Calculated properties

cubic ordered Ba0.25Sr0.75O (210) surface in Pm-3m, #221, BaSrO2 termination above Sr2O2, from the bulk band edges | HSE | CBM depth below vacuum -0.04 eV
triclinic C12H38B4N2O6 in P-1, #2 | r²SCAN | E_g (r2SCAN, no SOC) 6.06 eV
Sr5Zr3F22 in P21212 | r²SCAN | maximum Pockels coefficient r_max 0.41 pm/V | largest product of the cubed refractive index and the Pockels coefficient 1.56 pm/V | largest n³r divided by the dielectric constant along the field 0.16 pm/V
orthorhombic WAu5 in Cmmm, #65, in the unit cell of WIr5 | r2SCAN+SOC | electronic DOS in a window of about ±0.2 eV centered on the Fermi energy 0.838 states/eV per atom
α-titanium aluminium carbide 312 | r²SCAN | magnetic moment per atom 0.00 μB per atom
trigonal TiTaGaC in P-3m1, #164 | r²SCAN | electronic DOS in a window of about ±0.2 eV centered on the Fermi energy 0.276 states/eV per atom
YAg3S3 in R-3 | r²SCAN | closest Ag–S contact distance 2.53 Å | closest Y–S contact distance 2.74 Å
orthorhombic Ca3Ag3Zn8 (013) surface in Immm, #71 | r2SCAN+rVV10 | workfunction 3.25 eV
monoclinic Rb3NaTiO4 (100) surface in P2_1/c, #14, Rb termination above O | r²SCAN | surface energy per unit area 0.32 J/m2
Ta2MnCo3 in R-3m | r²SCAN | Ta magnetic moment -0.36 Bohr magnetons | Mn magnetic moment 2.51 Bohr magnetons | Co magnetic moment 0.79 Bohr magnetons
monoclinic InTiVI6 in C2, #5 | HSE | maximum absolute local magnetic moment on V (atomic-sphere integration) 2.68 Bohr magnetons | maximum absolute local magnetic moment on Ti (atomic-sphere integration) 0.96 Bohr magnetons
SrPd2P4 in I4/mmm, (100) surface, 13.8 Å film | DFT-LDA (remark: doubtful) | workfunction 4.52 eV
CoAl on AlGaN2(0001) | r²SCAN | specific interfacial energy 2.27 J/m2
LiFeBr3 in Ama2 | r2SCAN+U+rVV10 | m_h* along a 2.8 m0 | effective hole mass parallel to b 8.2 m0 | c-axis hole effective mass 27 m0
tetragonal YRu4Si2 in P4_2/mnm, #136 | r²SCAN | plasma energy 2.91 eV | rms band velocity at the Fermi level 2.49 ×10⁵ m/s | electrical resistivity times electron MFP 16.3 ×10⁻¹⁶ Ω m² | minimum plasma frequency 2.87 eV | maximum Drude plasma frequency 2.93 eV | electrical resistivity times electron mean free path (ρ·λ) for transport along the best axis 15.5 ×10⁻¹⁶ Ω m²
tetragonal Zr4MnIr3 in I4/mmm, #139 | r2SCAN + SOC | m_orb(Mn) for M ∥ a 0.029 Bohr magnetons
rhombohedral ScCuO2, +1% biaxial strain parallel to (11-20) | rigid-ion Morse (force field) | lowest q = 0 optical phonon frequency ν_opt (minus sign if imaginary) 21.63 1/cm
tetragonal Cu3Sn in I4/mmm, #139 | r²SCAN | real part of the relative permittivity at 633 nm -12 | imaginary part of the dielectric function at 633 nm 12
monoclinic Sn3Bi2Se3Te3 in C2/m, #12 | OFR2 | electronic DOS in a window of about ±0.4 eV centered on the Fermi energy 0.299 states/eV per atom
monoclinic PdGeSe4 (001) surface in P2/m, #10, 2 Se termination above PdGe | r2SCAN+rVV10 | surface energy per unit area 0.17 J/m2
La8Sn5As in I-4 | r²SCAN | number of 5p electrons per tin atom in filled states 3.0 | tin 5p band centre (filled states only, Fermi level at zero) -1.60 eV | number of 4s electrons per arsenic atom in filled states 1.6 | arsenic 4s band centre (filled states only, Fermi level at zero) -10.62 eV | number of 4p electrons per arsenic atom in filled states 3.8 | arsenic 4p band centre (filled states only, Fermi level at zero) -2.74 eV
tetragonal Mo3Mn8In in P-4m2, #115 | r²SCAN | formation enthalpy 0.14 eV per atom
rock-salt TiC in Fm-3m, Ti 2p3/2 core level | HSE | core-level binding energy referenced to the Fermi level 454.52 eV
orthorhombic Pd3Sn in Pmmn, #59 | r2SCAN+SOC | electronic DOS in a window of about ±0.2 eV centered on the Fermi energy 0.367 states/eV per atom